r2SCAN+rVV10 predicts that CsGaS2-mC16 (space group C2/c) has a Vzz at the Cs nucleus of 6.64 ×10²¹ V/m², an EFG asymmetry (Cs) of 0.28, an absolute value of the nuclear quadrupole coupling constant of cesium of 0.551 MHz, a highest-frequency Cs NQR line of 0.117 MHz, a Vzz at the Ga nucleus of -1.53 ×10²¹ V/m² and an EFG asymmetry (Ga) of 0.14.

DFT (r2SCAN) predicts that CaCo2RhSi2 (space group Imma) has a plasma frequency of 3.47 eV, an RMS Fermi velocity of 3.68 ×10⁵ m/s, a ρλ of 16.7 ×10⁻¹⁶ Ω m², a smallest principal plasma frequency of 2.08 eV, a maximum plasma energy ħω_p of 5.16 eV and a resistivity–mean free path product along the best axis of 8.62 ×10⁻¹⁶ Ω m².

DFT (r2SCAN) predicts that MnFePt2Ni4 (space group Pmm2) (+1.6% biaxial strain in the (001) plane) has a calculated bandgap energy of 0.00 eV.

DFT (r2SCAN) predicts that ZrZnSb2 (space group P4/mmm) has a resistivity × MFP, worst axis of 18.5 ×10⁻¹⁶ Ω m².